DFT results

| Crystal | Space group | Functional | Remark | Pugh's ductility index (B/G) | Longitudinal elastic wave velocity (vl) [km s⁻¹] | Speed of sound (transverse waves) [km s⁻¹] | Debye sound velocity vD [km s⁻¹] | Debye temp. [K] | κL,min [W m-1 K-1] |
|---|---|---|---|---|---|---|---|---|---|
| HfRh2Pt | P4/mmm | DFT-r2SCAN | metallic, and in good metals electrons carry most of the heat | 1.82 | 5.21 | 2.94 | 3.27 | 392 | 1.0 |
| PtCoGe2 | P2_1/m | DFT-r2SCAN | metallic, and in good metals electrons carry most of the heat | 1.99 | 4.99 | 2.74 | 3.05 | 372 | 0.98 |
| SmLiGe2 | Pnma | DFT-r2SCAN | metallic, and in good metals electrons carry most of the heat | 1.39 | 4.45 | 2.69 | 2.98 | 326 | 0.74 |
| PtRhNb2 | I4/mmm | DFT-r2SCAN | metallic, and in good metals electrons carry most of the heat | 2.46 | 5.45 | 2.80 | 3.14 | 372 | 0.97 |
| Ru5NbZr2Si2 | P4/mbm | DFT-r2SCAN | metallic, and in good metals electrons carry most of the heat | 2.34 | 6.34 | 3.31 | 3.70 | 442 | 1.2 |
| BiPd12Mg3 | P4/mmm | DFT-r2SCAN | metallic, and in good metals electrons carry most of the heat | 3.38 | 4.41 | 2.03 | 2.29 | 272 | 0.75 |
| ordered W0.5Mo0.5 | Imma | DFT-r2SCAN | metallic, and in good metals electrons carry most of the heat | 2.06 | 5.76 | 3.13 | 3.49 | 414 | 1.1 |
| GaPd3Mg4 | P4/mmm | DFT-r2SCAN | metallic, and in good metals electrons carry most of the heat | 2.88 | 4.54 | 2.21 | 2.48 | 292 | 0.78 |
| RhAs2 (rhodium diarsenide) | Pnnm | DFT-r2SCAN | metallic, and in good metals electrons carry most of the heat | 1.79 | 5.61 | 3.18 | 3.53 | 405 | 0.99 |
| C20H22Ag2F12O4S4 | P-1 | r2SCAN+rVV10 | - | 2.24 | 3.13 | 1.66 | 1.85 | 250 | 0.74 |
| PtV2Ti | Ama2 | DFT-r2SCAN | metallic, and in good metals electrons carry most of the heat | 1.84 | 5.74 | 3.22 | 3.59 | 439 | 1.1 |
| AgLa3O6 | P2/m | DFT-r2SCAN | - | 2.78 | 5.16 | 2.54 | 2.85 | 341 | 0.92 |